DFT results

Within r²SCAN+D3(BJ)-ATM+SOC, a neutral vacancy on the Zn sublattice in Zn2In3 intermetallic [P6_3/mmc] (30-site supercell) is found to have a density of states within about 0.4 eV of the Fermi level of 0.369 states/eV per atom.
A randomly substituted solid solution of InTa0.75Nb0.25O4 [P2/c] was studied in r²SCAN, where its mixing energy equals -0.1 meV/atom, its interaction parameter equals -0.002 eV per shared site, its density equals 7.73 g/cm³ and its volume above Vegard's law equals 0.0 %.
Within r²SCAN, iridium copper cadmium hydride (IrCuCdH6) [C2] is found to have a field gradient Vzz (Cu) of 9.58 ×10²¹ V/m², a field gradient's asymmetry (Cu) of 0.03, a quadrupole coupling size (Cu) of 51.0 MHz, a highest NQR line (Cu) of 25.5 MHz, a field gradient Vzz (Cd) of -28.6 ×10²¹ V/m² and a field gradient's asymmetry (Cd) of 0.16.
Within optPBE-vdW, Ru2CoAl4 intermetallic [R-3m] is found to have a volume of 14.5 Å³/atom.
Within r²SCAN, potassium zinc oxide (K2ZnO2) [Ibam] is found to have a strongest infrared line of 328 cm-1, a strongest infrared line's intensity of 635 km/mol, a total infrared intensity of 1824 km/mol and a highest polar longitudinal frequency of 485 cm-1.
Within a dielectric-dependent hybrid with spin–orbit coupling, K0.5Ag0.5TaO3/K0.5Na0.5Ta0.25Nb0.75O3 on PbSn0.5Ti0.5O3(001) is found to have a hole barrier from the first layer into the second of 0.086 eV, a calculated first layer's gap of 3.566 eV and a calculated second layer's gap of 3.066 eV.
Within r²SCAN, VNi3Ga2 intermetallic [P4/mmm] is found to have a volume of 12.0 Å³/atom.
Within r²SCAN+U+rVV10, TiGeO3 [R-3] is found to have an energy above hull of 119 meV/atom and a density of 4.05 g/cm³.
Sr2Mn2O5 [Pbam] was studied in r²SCAN+U (remark: without scattering by spins), where its lattice thermal conductivity along a at 300 K by the Boltzmann equation in r2SCAN+U equals 4.52 W/(m K), its lattice thermal conductivity along b at 300 K by the Boltzmann equation in r2SCAN+U equals 4.15 W/(m K), its lattice thermal conductivity along c at 300 K by the Boltzmann equation in r2SCAN+U equals 6.37 W/(m K), its lattice thermal conductivity in its best direction at 300 K by the Boltzmann equation in r2SCAN+U equals 6.37 W/(m K) and its mean lattice thermal conductivity with one isotope of each element at 300 K by the Boltzmann equation in r2SCAN+U equals 5.03 W/(m K).
Ag2CdSiTeSe3 [Cm] was studied in r²SCAN with spin–orbit coupling (remark: The undoped crystal's own electrons and holes change the coefficient by 10 μV/K or more up to 10¹⁸ per cm³ at 600 K and up to 10¹⁹ at 900 K, and the second set's often at heavier doping and lower temperature too. Those values, of which some even have their sign reversed, hang on the gap, and on giving electrons and holes the same relaxation time. r2SCAN usually makes a gap too narrow. HSE06 gives these bands a gap of 1.20 eV), where its undoped Seebeck coefficient with scattering by density of states (600 K) equals -543 μV/K and its undoped Seebeck coefficient with scattering by density of states (900 K) equals -348 μV/K.
Within HSE, Sn3SSeTe [Imm2] is found to have a volume of 28.5 Å³/atom.
Within HSE, CaCoRhO4 [Pnma] is found to have a calculated band gap of 2.73 eV.
potassium barium manganese bromide (KBaMnBr5) [C2/c] was studied in r²SCAN+U+rVV10, where its site moments (Mn) equals 4.43 μB.
needle-like SrHfSe3 [Pnma] was studied in r²SCAN+rVV10, where its net magnetic moment equals 0.00 μB/atom.
Within r²SCAN, La3YO6 [Ia-3] is found to have a specific heat at 300 K of 0.359 J/(g K).
Within r²SCAN, Ni3Pt7 intermetallic [P-1] is found to have a magnetisation of 0.43 T and a spin polarisation at Fermi level of -35 %.
Within HSE06 with spin–orbit coupling, free carriers (electrons) in CaSiF6 [Fm-3m] is found to have a Seebeck coefficient at 600 K (doping 1e+18 per cm³) of -524 μV/K, a Seebeck coefficient at 600 K (doping 1e+19 per cm³) of -327 μV/K and a Seebeck coefficient at 600 K (doping 1e+20 per cm³) of -146 μV/K.
P6/mmm YGa2(10-11) on a P-4m2 InGaP2(100) [zincblende (110)] substrate was studied in r²SCAN+rVV10 (remark: this method failed a lab check: work of separation), where its work of separation equals 1.57 J/m².
Within r²SCAN, GdTl intermetallic [P4/mmm] is found to have a largest spin moment within a sphere of 7.45 μB.
Sr4PS2Cl [I4/mmm] was studied in HSE, where its calculated least direct gap equals 1.98 eV and its calculated band gap with spin-orbit coupling equals 1.95 eV.
lanthanum magnesium selenide (La6Mg23Se) [Fm-3m] was studied in r²SCAN, where its shear modulus equals 23.9 GPa, its Young's modulus equals 60.0 GPa, its Poisson ratio equals 0.26, its density equals 3.12 g/cm³, its hydrostatic bulk modulus equals 40.9 GPa and its universal anisotropy index equals 0.71.
Within r²SCAN+rVV10, potassium lead plutonium chloride (K2PbPuCl8) [Pmmm] is found to have an electron density of states mass of 6.0 m_e, an effective density of conduction states at 300 K of 3.7e+20 per cm³, a distance to the next conduction band of its spin of 0.06 eV, a distance to the conduction bottom of the other spin of 1.14 eV, a hole mass of 2.8 m_e and a hole density of states mass of 2.5 m_e.
Within r²SCAN, lanthanum palladium sulfide (LaPd3S4) [Pm-3n] is found to have a nearest neighbours (Pd–S) of 2.39 Å and a nearest neighbours (La–S) of 2.93 Å.
lithium zirconium iridium germanide (LiZrIrGe) [F-43m] was studied in r²SCAN, where its distance to the next valence band equals 0.00 eV.
Within GGA-PBEsol, calcium rhodium carbide (CaRh2C2) [Fddd] (remark: without LO-TO splitting) is found to have a highest zone-center phonon frequency of 761 cm-1.
Ba3AgAu3 intermetallic [Imm2] was studied in r²SCAN, where its volume equals 32.1 Å³/atom.
Within r²SCAN, BaFe3O4 [Cmmm] (remark: doubtful) is found to have a net magnetic moment of 1.32 μB/atom.
Sc6Ru5Ag [Immm] was studied in r²SCAN, where its interband ε2 (3 eV) equals 14 and its interband ε2 (5 eV) equals 12.
The (11-20) surface of SrCaAu2Zn2 [P-3m1] (6.8 Å film) was studied in LDA (remark: doubtful), where its density of states within about 0.2 eV of the Fermi level equals 0.572 states/eV per atom.
Within r²SCAN+rVV10, lanthanum palladium telluride (LaPdTe) [P-6m2] is found to have a shear modulus of 38.6 GPa, a Young's modulus of 101 GPa, a Poisson ratio of 0.31, a density of 8.20 g/cm³, a hydrostatic bulk modulus of 82.7 GPa and a universal anisotropy index of 0.32.
C9H10N2 [P2_1] was studied in r²SCAN+rVV10, where its mean electron effective mass equals 1.50 m_e.
Holes in NaBaScSi2O7 [P21/m] was studied in r²SCAN with spin–orbit coupling, where its Seebeck coefficient at 300 K (doping 1e+18 per cm³) equals 689 μV/K, its Seebeck coefficient at 300 K (doping 1e+19 per cm³) equals 491 μV/K, its Seebeck coefficient at 300 K (doping 1e+20 per cm³) equals 296 μV/K and its Seebeck coefficient at 300 K (doping 1e+21 per cm³) equals 116 μV/K.